r2SCAN run on CaLuYO₄ (Pnma) finished: net moment per formula unit = 0.00 μB
r2SCAN+rVV10 run on Pb₄SBr₆ (Cm) finished: net moment per formula unit = 0.00 μB
PBE+U run on K₃YNi₂O₆ (Pnnm) finished: net moment per formula unit = 0.00 μB
r2SCAN run on Rb₂Zn₂ZrSeS₄ (Cmcm) finished: net moment per formula unit = 0.00 μB